DFT results

HSE06 hybrid DFT gives LuBiTe3 (space group R3m) a computed direct gap E$_g$^dir of 1.42 eV, a computed SOC-corrected band gap of 0.08 eV and a computed lowest direct bandgap including spin-orbit interaction of 0.08 eV.